| Crystal | Space group | Case | Method | Remark | me* [m_0] | measured |
|---|---|---|---|---|---|---|
| monoclinic KVO2F2 | P21/m, No. 11 | - | r²SCAN | - | 2.50 | - |
| triclinic C10H11NOS | P-1, No. 2 | - | r2SCAN+rVV10 | - | 3.30 | - |
| triclinic C12H12N2Se2 | P-1, No. 2 | P = 3 GPa | rVV10 | - | 1.51 | - |
| orthorhombic In2GaBAs4 | Pmm2, No. 25 | - | r2SCAN+D4 | doubtful: the gap is so narrow that the bands may be inverted | 0.03 | - |
| tetragonal ordered In0.8Ga0.2P0.8As0.2 | I-4m2, No. 119 | - | PBEsol | - | 0.04 | - |
| NaBiWTeO8 | I-4 | - | r²SCAN | - | 2.60 | - |
| hexagonal KHgNO3Cl2 | P63/mmc, No. 194 | - | PBEsol | - | 1.12 | - |
| hcp Ar | P63/mmc | - | r2SCAN+rVV10 | - | 0.55 | Ar (solid, Fm-3m): electron mass 0.5 m_e (from Wannier series of Xe impurity, impurity exciton spectra) |
| tetragonal BeZn2HgTe4 | P-42m, No. 111 | - | LDA | doubtful | 0.13 | - |
| BeOsSn | I4mm | - | LAK | - | 0.48 | - |
| monoclinic Ge(NH3)2F4 | P21/c, No. 14 | - | r2SCAN+rVV10 | - | 0.55 | - |
| Pb3S2Te | P63mc | - | r²SCAN | - | 1.18 | - |
| CsRb2ZnH5 | I4/mcm | - | r²SCAN | - | 0.70 | - |
| rhombohedral MgMn2HfO6 | R3, No. 146 | - | r²SCAN | - | 1.80 | - |
| Na2PaTaN4 | P2/m | - | r²SCAN | - | 0.78 | - |
| NaCoNp2O8 | Cmmm | - | r²SCAN | - | 7.60 | - |